| formula | space group | method | remark | result |
|---|---|---|---|---|
| orthorhombic In₄GeO₄ | No. 36 | SevenNet-l3i5 (machine-learned potential) | - | polycrystalline shear modulus in the Voigt-Reuss-Hill approximation 12.45 GPa; Young's modulus E in the Hill approximation 33.88 GPa; Poisson's ratio (Hill) 0.361; v_L (polycrystal) 3.467 km/s; aggregate shear-wave velocity V_S 1.618 km/s; elastic Debye temperature θ_D 190.4 K |
| Cd4MgSTe4 | R3m | PET-OMAD-S (machine-learned potential) | - | polycrystalline shear modulus in the Voigt-Reuss-Hill approximation 12.84 GPa; Young's modulus E in the Hill approximation 34.90 GPa; elastic stiffness constant C11 61.63 GPa; elastic stiffness constant C12 31.28 GPa; elastic stiffness constant C13 29.25 GPa; elastic stiffness constant C33 68.02 GPa |
| SrTi2Pt2 | I4/mmm | PET-OMat-S (machine-learned potential) | - | polycrystalline shear modulus in the Voigt-Reuss-Hill approximation 39.24 GPa; Young's modulus E in the Hill approximation 103.8 GPa; elastic stiffness constant C11 154.8 GPa; elastic stiffness constant C12 76.23 GPa; elastic stiffness constant C13 71.81 GPa; elastic stiffness constant C33 131.7 GPa |
| Au2GaSe3 | Cc | MACE-MPA-0 (machine-learned potential) | - | polycrystalline shear modulus in the Voigt-Reuss-Hill approximation 6.51 GPa; Young's modulus E in the Hill approximation 18.43 GPa; Poisson's ratio (Hill) 0.415; v_L (polycrystal) 2.459 km/s; aggregate shear-wave velocity V_S 0.935 km/s; elastic Debye temperature θ_D 106.6 K |
| tetragonal SrCuBr₄ | No. 140 | PBEsol | doubtful | polycrystalline shear modulus in the Voigt-Reuss-Hill approximation 4.00 GPa; Young's modulus E in the Hill approximation 11.52 GPa; elastic stiffness constant C11 46.87 GPa; elastic stiffness constant C12 24.74 GPa; elastic stiffness constant C13 26.18 GPa; elastic stiffness constant C33 47.97 GPa |
| tetragonal Zr₂MoSb | No. 123 | PET-OMat-S (machine-learned potential) | - | polycrystalline shear modulus in the Voigt-Reuss-Hill approximation 46.04 GPa; Young's modulus E in the Hill approximation 123.0 GPa; elastic stiffness constant C11 194.5 GPa; elastic stiffness constant C12 95.74 GPa; elastic stiffness constant C13 85.48 GPa; elastic stiffness constant C33 201.4 GPa |
| tetragonal W₃GeSi₅ | No. 107 | SevenNet-l3i5 (machine-learned potential) | - | polycrystalline shear modulus in the Voigt-Reuss-Hill approximation 94.68 GPa; Young's modulus E in the Hill approximation 247.8 GPa; elastic stiffness constant C11 287.5 GPa; elastic stiffness constant C12 224.0 GPa; elastic stiffness constant C13 103.9 GPa; elastic stiffness constant C33 515.6 GPa |
| tetragonal Ti₂Pd₂InBi | No. 122 | SevenNet-0+D3(BJ) (machine-learned potential) | - | polycrystalline shear modulus in the Voigt-Reuss-Hill approximation 11.78 GPa; Young's modulus E in the Hill approximation 34.21 GPa; elastic stiffness constant C11 148.3 GPa; elastic stiffness constant C12 105.2 GPa; elastic stiffness constant C13 104.2 GPa; elastic stiffness constant C33 152.0 GPa |